Simulation summary

compound; symmetry; case; theory; remark; result
MoRu₃; P6̄m2; neutral molybdenum monovacancy, at the Mo-rich extreme; r²SCAN; -; "formation energy before relaxation 2.42 eV; variation of the total magnetic moment 0.0 μ_B"
CuZn₂InSe₄; I4̄2m; neutral copper monovacancy, at the Cu-rich extreme; r²SCAN; -; formation energy before relaxation 0.73 eV
BaIn₂As₂; P2/m; neutral arsenic monovacancy, Wyckoff position 2n (0.23, 0.5, 0.03), As-rich limit; r2SCAN+rVV10; -; formation energy before relaxation 3.10 eV
BaFe₂OS₂; Pmmn; neutral barium monovacancy, at the Ba-rich extreme; r²SCAN; -; formation energy before relaxation 4.85 eV
Sc₆Ru₇Ga₁₆; Fm3̄m; neutral gallium monovacancy, Wyckoff site 32f, x = 0.12, y = 0.12, z = 0.12, Ga-rich chemical potential; r²SCAN; -; "formation energy before relaxation 1.90 eV; variation of the total magnetic moment 0.0 μ_B"
Cu2HgSiSe4; Pmn21; neutral Se vacancy, site 2a at 0 0.65 0.41, Se-rich; r²SCAN; ends as Hg on Se's site beside a vacancy of Hg; "formation energy before relaxation 3.42 eV; variation of the total magnetic moment 0.0 μ_B"
Ca2Rh5B4; Fmmm; neutral Rh vacancy, site 8e at 0.25 0.25 0, Rh-rich; r²SCAN; -; "formation energy before relaxation 3.05 eV; variation of the total magnetic moment 0.0 μ_B"
Ti₂Pd₃; Cmcm; neutral titanium monovacancy, at the Ti-rich extreme; r²SCAN; -; formation energy before relaxation 2.72 eV
Cu3GeO2(PO4)2; P21/m; neutral Cu vacancy, site 2a at 0 0 0, Cu-rich; r²SCAN; -; formation energy before relaxation 5.06 eV
HgCd₃Se₄; P4̄3m; neutral mercury monovacancy, at the Hg-rich extreme; r2SCAN+rVV10; -; "formation energy before relaxation 3.04 eV; variation of the total magnetic moment 0.0 μ_B"
simple cubic bismuth; Pm3̄m; neutral monovacancy, at the Bi-rich extreme; r2SCAN+rVV10; -; formation energy before relaxation 1.00 eV